Calculated properties

We ran PBEsol on the Sr-Mg-Pt compound SrMg2Pt (space group R3m) and found that its volume of the conventional unit cell (hexagonal axes, 12 atoms) is 306.7 Å³.
When CuMoF6 (space group R-3) is calculated with PBEsol, the cell volume V (hexagonal axes, 24 atoms) is 312.9 Å³.
We ran PBE+U on CrSr2OF6 (space group Cc) and found that its conventional cell volume (Z = 4) is 552.8 Å³.
When BaAl2Se4 (barium aluminum selenide) (space group Cccm) is calculated with HSEsol, the unit-cell volume is 786.8 Å³ and the number of formula units Z is 4.
When PtNiCu3Al5 (space group P4mm) is calculated with PBEsol, the volume of the conventional unit cell is 129.2 Å³ and the number of atoms in the cell is 10.
When the Ta-W compound TaW (space group Cmmm) is calculated with PET-OMat-S (machine-learned potential), the volume of the conventional unit cell is 68.29 Å³ and the number of atoms in the cell is 4.
When the Ta-V compound TaV5 (space group P-3m1) is calculated with PET-OMat-S (machine-learned potential), the cell volume V is 85.86 Å³ and the number of formula units Z is 1.
When InGeCl3 (space group R3c) is calculated with r2SCAN, the unit cell volume (hexagonal axes) is 932.7 Å³ and the number of formula units Z is 6.